Co2Ni2Ga (space group I4/mmm) by r²SCAN -> total magnetic moment 0.00 μB per formula unit
orthorhombic NaNiO2 (sodium nickel oxide) (space group Pmmn) by r2SCAN+rVV10 -> magnetic moment 0.00 μB per formula unit